Simulation summary

Task: estimate the DFT-PBEsol result for MgNi5Te6 (space group P-31m).
Answer: unit cell volume 226.2 Å³ and number of formula units Z 1

Q: What does MACE-MPA-0 (machine-learned potential) give for Zn5S3SeTe (space group R3m)?
A: The volume of the conventional unit cell (hexagonal axes) is 678.4 Å³, the number of formula units Z is 3 and the volume per atom is 22.61 Å³.

Q: What does DFT (r2SCAN) give for In2BAlN4 (space group I-4)?
A: The volume of the unit cell is 178.8 Å³ and the number of formula units Z is 2.

Task: estimate the DFT (r2SCAN) result for Y₃PdPt₂In₃ (space group P6̄2m, No. 189).
Answer: unit cell volume 194.8 Å³, number of atoms in the cell 9 and volume per atom 21.64 Å³